Computed values

compound; symmetry; method; remark; result
O1 P1 Y1 Zn1; #166; DFT (r2SCAN); -; net moment 0.00 μB/formula unit
cubic double perovskite Sr2MnWO6; -; PBEsol+U; other calculations of this phase find no net moment; net moment per formula unit 5.0 μB
Ag3 O16 Tc4; #81; DFT (r2SCAN); the magnetic order is undecided; net magnetic moment per formula unit 1.00 μB
Eu2H3Br; P-3m1; revPBE0; -; total magnetic moment 14.00 μB per formula unit